DFT results

Within HSE06+D3(BJ), ScAsSeTe2 (R-3m) is found to have a calculated smallest direct gap of 0.908 eV.
Within r2SCAN, Ga2Cu5Ba (Immm) is found to have a ratio of absorption cross-section to particle volume for a small sphere suspended in water at wavelengths of 400 to 700 nm of 26 μm²/μm³ and a ratio of absorption cross-section to particle volume for a small sphere suspended in water at wavelengths of 700 to 1350 nm of 3.1 μm²/μm³.
Ir3CoSi2 (Pmc2_1) was studied in r2SCAN, where its mean atomic volume equals 13.0 Å³ per atom.
MoMnSe4 (Cm) was studied in r2SCAN, where its avg. spin mag. moment per Mn (own + induced) equals 2.45 μB and its avg. spin mag. moment per Mo (own + induced) equals 0.93 μB.